DFT results

orthorhombic Ba2SmInTe5 in Cmc2_1
functional: r²SCAN+rVV10, corrected for spin-orbit coupling
remark: 4f levels left out
theoretical VBM–CBM gap: 0.79 eV

monoclinic K3SmTb2O6 in C2/m
functional: HSE06
remark: 4f levels left out
theoretical VBM–CBM gap: 5.39 eV